Calculated properties

ZnGaAsS (No. 160)
functional: DFT-r2SCAN
phonon contribution to the Helmholtz free energy (T = 50 K): 36 meV atom⁻¹
phonon contribution to the Helmholtz free energy (T = 100 K): 32 meV atom⁻¹
phonon contribution to the Helmholtz free energy (T = 200 K): 15 meV atom⁻¹
phonon contribution to the Helmholtz free energy (T = 298 K): -12 meV atom⁻¹
phonon contribution to the Helmholtz free energy (T = 600 K): -138 meV atom⁻¹
phonon contribution to the Helmholtz free energy (T = 1000 K): -364 meV atom⁻¹

Ba$_8$SrAg$_2$ (No. 12)
functional: DFT-r2SCAN
N(E$_F$): 1.01 per eV per atom

HoNiSn$_2$ (No. 62)
functional: DFT-r2SCAN
Ho 5d orbital occupancy per atom: 2.3
occupied Ho 5d band center relative to the Fermi level: -2.50 eV
Ni 3d orbital occupancy per atom: 8.9
occupied Ni 3d band center relative to the Fermi level: -2.00 eV
Sn 5s orbital occupancy per atom: 1.4
occupied Sn 5s band center relative to the Fermi level: -7.61 eV

TlInGe2Br8 (P-1)
functional: r²SCAN+rVV10
electron affinity of the monolayer: 3.94 eV
out-of-plane distance between a layer's outermost nuclei: 5.82 Å
d$_{interlayer}$ (bulk): 7.45 Å
closest interlayer contact distance: 3.42 Å